DFT results

[r2SCAN with HSE06 band edges] ordered Mg0.75Hg0.25S (No. 31), Li on the Hg site, at the chemical potential limit most favorable to the defect: defect formation energy at mid-gap = 0.37 eV
[r2SCAN meta-GGA] CrThO10I2 (No. 19): ΔH_f = -1.57 eV/atom